When orthorhombic CaB2C6 in Cmmm, #65 is calculated with r2SCAN+rVV10, the average volume per atom is 11.4 A^3/atom.
When monoclinic Y2Sc5 in C2/m, #12 is calculated with r²SCAN, the electron population outside the atomic regions per formula unit is 0.10.
We ran r2SCAN+rVV10 on orthorhombic B3N3H3Br3 in Pnma, #62 and found that its me* along c is 0.85 m0, its me*[100] is 1.5 m0 and its effective electron mass in the b direction is 32 m0.
We ran HSE06 on a disordered solid solution of Ni0.875Zn0.125WO4 in P2/c, #13 and found that its calculated energy band gap is 4.06 eV.
When trigonal Fe2Ga3 in P-3m1, #164 is calculated with PBEsol, the net magnetization is 0.76 μB/atom.
We ran r²SCAN on anti-CdI2-type Ti2O and found that its (1/ρ)(dρ/dT) at 300 K is 0.44 % per K, its 77 K resistivity is 1.1 uOhm cm, its 8 nm wire resistivity at 300 K along the best of three axes is 23 uOhm cm, its current-weighted average electron MFP ⟨ℓ⟩ at 300 K is 8.4 nm, its Drude relaxation time at 300 K is 17 fs and its κe (Wiedemann–Franz, 300 K) is 38 W m-1 K-1.
We ran r²SCAN on orthorhombic Ca2Ag5Ga5 in Pmmm, #47 and found that its intraband plasma frequency is 5.49 eV, its RMS Fermi velocity is 8.29 ×10⁵ m/s, its ρ0λ product is 14.6 ×10⁻¹⁶ Ω m², its minimum plasma energy ħω_p is 4.81 eV, its ħω_p (max) is 6.13 eV and its figure of merit ρλ along the optimal transport axis is 12.1 ×10⁻¹⁶ Ω m².
When monoclinic Ba5CaAu3 in P2/m, #10 is calculated with r²SCAN, the formation enthalpy is -0.56 eV atom⁻¹.